tetragonal Ac2O2Te in I4/mmm
functional: DFT (r2SCAN)
electron band mass: 0.45 m₀

zircon-type ytterbium arsenate, +3% uniaxial deformation along [001], cell otherwise fixed
functional: hybrid DFT (HSE06)
electron band mass: 0.42 m₀

C6H3Li2N3O7 in P21
functional: r2SCAN+rVV10
electron band mass: 4.40 m₀

BiSe2 in C2/m
functional: rev-vdW-DF2
remark: doubtful
electron band mass: 0.20 m₀